Simulation summary

PET-MAD-S 1.6+D3(BJ) (machine-learned potential) gives α-gallium(III) nitride a cell volume V of 45.07 Å³ and a number of formula units Z of 2.
DFT-r2SCAN predicts that VWSi4 in Cmmm has a unit cell volume (Z = 2) of 156.6 Å³.